Computed values

- AgAsNa2 (space group Cmcm), at 300 K: r2SCAN meta-GGA lattice contribution to the thermal conductivity 1.4 W m⁻¹ K⁻¹, isotopically pure κ_ph 1.4 W m⁻¹ K⁻¹, lattice thermal conductivity of a polycrystal with 100 nm grains 1.1 W m⁻¹ K⁻¹, thermal diffusivity α (lattice only) 0.77 mm²/s, volumetric specific heat at constant volume 1.76 MJ/(m³ K), heat-capacity-weighted mean anharmonic linewidth relative to frequency (%) 4.2
- AsBa2GaO (space group P21/m), at 300 K: r²SCAN+rVV10 lattice contribution to the thermal conductivity 1.6 W m⁻¹ K⁻¹, isotopically pure κ_ph 1.6 W m⁻¹ K⁻¹, lattice thermal conductivity of a polycrystal with 100 nm grains 1.3 W m⁻¹ K⁻¹, thermal diffusivity α (lattice only) 1.1 mm²/s, volumetric specific heat at constant volume 1.45 MJ/(m³ K), heat-capacity-weighted mean anharmonic linewidth relative to frequency (%) 2.7